Simulation summary

Q: What does r2SCAN give for RbHf$_{5}$N$_{6}$ [No. 194]?
A: The unit cell volume is 311.3 Å³, the number of formula units Z is 2 and the volume per atom is 12.97 Å³.

Q: What does HSE06 give for TiMoWO$_{9}$ [No. 99]?
A: The unit cell volume is 168.1 Å³ and the number of atoms in the cell is 12.

Task: estimate the r2SCAN result for Hf$_{2}$N$_{2}$Se [No. 164].
Answer: cell volume (Z = 1) 74.85 Å³

Q: What does PBE give for Sc$_{2}$Fe$_{3}$Co [No. 166]?
A: The volume of the conventional unit cell (hexagonal axes, Z = 3) is 255.1 Å³.

Q: What does PET-MAD-S 1.6 (machine-learned potential) give for L12 PdAu$_{3}$?
A: The unit-cell volume (Z = 1) is 68.31 Å³.

Task: estimate the HSE06 result for Ga$_{2}$AlN$_{3}$ [No. 36].
Answer: unit cell volume 264.7 Å³ and number of atoms in the cell 24

Q: What does r2SCAN give for CdZnO2 [Pna21]?
A: The unit-cell volume (16 atoms) is 221.8 Å³.

Task: estimate the r2SCAN result for CrB2 [R-3m].
Answer: unit cell volume (hexagonal axes, 18 atoms) 139.3 Å³

Q: What does r2SCAN give for HfZr4CN4 [Imm2]?
A: The unit-cell volume is 243.5 Å³ and the number of formula units Z is 2.

Task: estimate the MACE-MPA-0+D3(BJ) (machine-learned potential) result for CaSn$_{3}$SeS$_{3}$ [No. 123].
Answer: unit cell volume 197.1 Å³ and number of atoms in the cell 8

Task: estimate the r2SCAN result for Mg$_{5}$NiPd$_{6}$ [No. 71].
Answer: unit-cell volume 361.9 Å³ and number of atoms in the cell 24

Task: estimate the r2SCAN result for Sr$_{21}$Ti$_{9}$O$_{40}$ [No. 1].
Answer: unit cell volume (70 atoms) 982.8 Å³

Task: estimate the r2SCAN result for Ca2ScPt7P3 [I-4m2].
Answer: unit cell volume 443.0 Å³ and number of atoms in the cell 26

Q: What does r²SCAN+rVV10 give for Cs$_{2}$Ag$_{2}$SrI$_{6}$ [No. 12]?
A: The cell volume V is 993.5 Å³ and the number of atoms in the cell is 22.

Q: What does rev-vdW-DF2 give for Sn$_{2}$PtS$_{6}$ [No. 12]?
A: The unit cell volume (18 atoms) is 387.2 Å³.

Task: estimate the GFN1-xTB (tight binding) result for 2H-WSSe [No. 186].
Answer: unit cell volume (Z = 2) 106.6 Å³

Q: What does PBEsol give for ZnCo2Ge [Fm-3m]?
A: The conventional cell volume is 181.2 Å³ and the number of formula units Z is 4.

Task: estimate the r2SCAN result for In$_{3}$Al$_{2}$N$_{2}$Sb$_{3}$ [No. 160].
Answer: unit cell volume (hexagonal axes) 727.7 Å³ and number of atoms in the cell 30

Task: estimate the r²SCAN+rVV10 result for ordered NaBa$_{0.5}$Ca$_{0.5}$As [No. 129].
Answer: unit-cell volume 326.2 Å³ and number of atoms in the cell 12

Q: What does r²SCAN0 give for NaOsO3 [Pnma]?
A: The unit-cell volume is 212.4 Å³ and the number of atoms in the cell is 20.

Task: estimate the r²SCAN+D3 result for α-zirconium monosilicide.
Answer: volume of the conventional unit cell (Z = 4) 139.2 Å³

Task: estimate the r2SCAN result for YNi$_{6}$Zn$_{6}$ [No. 71].
Answer: volume of the unit cell 341.4 Å³ and number of formula units Z 2

Task: estimate the r2SCAN result for BaPtAuBiSb [No. 11].
Answer: unit cell volume 264.5 Å³ and number of atoms in the cell 10

Q: What does r2SCAN give for AgAu$_{12}$In$_{6}$ [No. 2]?
A: The unit cell volume (19 atoms) is 379.6 Å³.

Q: What does r2SCAN give for Ti(AsO4)F [C2/c]?
A: The unit-cell volume (28 atoms) is 359.0 Å³ and the volume per atom is 12.82 Å³.

Q: What does PET-OMAD-S (machine-learned potential) give for Sr$_{2}$LaAl$_{2}$Ge$_{4}$ [No. 12]?
A: The unit cell volume (Z = 2) is 416.4 Å³.

Task: estimate the r²SCAN+rVV10 result for Ni$_{5}$SbTe$_{2}$ [No. 139].
Answer: unit cell volume (16 atoms) 270.3 Å³

Task: estimate the r2SCAN result for perovskite lanthanum lutetium oxide.
Answer: unit cell volume (Z = 4) 292.8 Å³

Q: What does PET-OMat-S (machine-learned potential) give for InAlN2 [P3m1]?
A: The cell volume is 53.00 Å³ and the number of atoms in the cell is 4.

Task: estimate the PET-MAD-S 1.6+D3(BJ) (machine-learned potential) result for Sb$_{2}$SeTe$_{2}$ [No. 12].
Answer: volume of the conventional unit cell 616.5 Å³ and number of formula units Z 4

Task: estimate the r2SCAN result for La$_{5}$AsS$_{4}$ [No. 139].
Answer: unit cell volume (20 atoms) 527.4 Å³ and volume per atom 26.37 Å³

Task: estimate the PBEsol result for AuAlMn$_{3}$O$_{8}$ [No. 8].
Answer: cell volume V (26 atoms) 268.0 Å³